Simulation summary

ordered HgSe0.25S0.75 (space group Cmmm)
functional: SevenNet-0 (machine-learned potential)
volume of the unit cell: 360.3 Å³
number of atoms in the cell: 16

hcp Hf (space group P63/mmc)
functional: PBEsol
volume of the unit cell: 43.09 Å³
number of atoms in the cell: 2

C3H5BrN2O (space group P2_1/c)
functional: r2SCAN+rVV10
volume of the unit cell (48 atoms): 524.2 Å³

ZrSiO4 (zirconium silicate) (space group P-3m1)
functional: PBEsol
volume of the unit cell (12 atoms): 269.8 Å³

Mg3ZnO4 (space group P4/mmm)
functional: r2SCAN+D4
volume of the unit cell: 74.68 Å³
number of formula units Z: 1

Eu2SrWO6 (space group I4/m)
functional: PBE+U
volume of the unit cell (20 atoms): 307.0 Å³

Li3AgGa (space group P2_1/m)
functional: r²SCAN
volume of the unit cell: 156.6 Å³
number of atoms in the cell: 10
volume per atom: 15.66 Å³

Sc2S2Se (space group Immm)
functional: PBEsol
volume of the unit cell: 219.3 Å³
number of formula units Z: 2

Ca2Zn4B4ON (space group Cmmm)
functional: HSE06
volume of the unit cell (24 atoms): 297.5 Å³
volume per atom: 12.40 Å³

(ClOF3)(ClF3) (space group P2_12_12_1)
functional: r2SCAN+rVV10
volume of the unit cell (36 atoms): 517.3 Å³

tetragonal PTO
functional: WC
volume of the unit cell (5 atoms): 63.29 Å³

Co4Si3 (space group Im-3m)
functional: r²SCAN
volume of the unit cell: 154.6 Å³
number of atoms in the cell: 14

Ba2MgAu6Al (space group R-3m)
functional: PBEsol
volume of the unit cell (hexagonal axes, 30 atoms): 734.3 Å³

TcC (technetium carbide) (space group I4_1md)
functional: r²SCAN
volume of the unit cell: 78.24 Å³
number of atoms in the cell: 8
volume per atom: 9.780 Å³

LaAuZnGa2 (space group I-4m2)
functional: vdW-DF-cx
volume of the unit cell: 199.7 Å³
number of formula units Z: 2

PbCdSTe (space group P4/mmm)
functional: PBEsol
volume of the unit cell (Z = 1): 107.3 Å³

beta-magnesium pyrophosphate
functional: PBEsol
volume of the unit cell (22 atoms): 234.8 Å³

LaMgAg4In2 (space group R-3m)
functional: r²SCAN
volume of the unit cell (hexagonal axes, 24 atoms): 520.3 Å³

half-Heusler LaPtBi (space group F-43m)
functional: r²SCAN
volume of the unit cell (Z = 4): 334.0 Å³

zinc-blende Sn0.5Ge0.5
functional: PBEsol
volume of the unit cell: 228.3 Å³
number of atoms in the cell: 8

Mg2HgSe3 (space group Cmc2_1)
functional: r²SCAN
volume of the unit cell (24 atoms): 655.4 Å³
volume per atom: 27.31 Å³

CrTi3(PO4)6 (space group R3)
functional: r²SCAN
volume of the unit cell (hexagonal axes): 1329 Å³
number of atoms in the cell: 102
volume per atom: 13.03 Å³

Sr2TiHfO6 (space group P4/mmm)
functional: PBE
volume of the unit cell: 132.3 Å³
number of formula units Z: 1

RuGe53 (space group F-43m)
functional: r²SCAN
volume of the unit cell (216 atoms): 4914 Å³

Mn3Ge (space group Pm-3m)
functional: PBEsol
volume of the unit cell (4 atoms): 46.35 Å³
volume per atom: 11.59 Å³

Mg2CdHg3O6 (space group R3)
functional: r²SCAN
volume of the unit cell (hexagonal axes): 546.3 Å³
number of formula units Z: 3

In2GaN3 (space group P-3m1)
functional: r²SCAN
volume of the unit cell (6 atoms): 69.48 Å³

HfSi7C8 (space group P3m1)
functional: GFN1-xTB (tight binding)
volume of the unit cell (Z = 1): 190.5 Å³

Ti8Si2CN3 (space group Cm)
functional: HSE06
volume of the unit cell (Z = 2): 337.3 Å³

K2PdS2 (space group Immm)
functional: r²SCAN
volume of the unit cell: 242.6 Å³
number of atoms in the cell: 10
volume per atom: 24.26 Å³

Mg2ZrO4 (space group C2/m)
functional: optPBE-vdW
volume of the unit cell: 185.2 Å³
number of formula units Z: 2
volume per atom: 13.23 Å³

Sb4B19O2N17Br5F (space group P1)
functional: r2SCAN+rVV10
volume of the unit cell (48 atoms): 676.3 Å³